Computed values

Within r²SCAN+rVV10, HfSi3S8 (P21, No. 4) is found to have a magnetic moment of 0.00 μB per formula unit.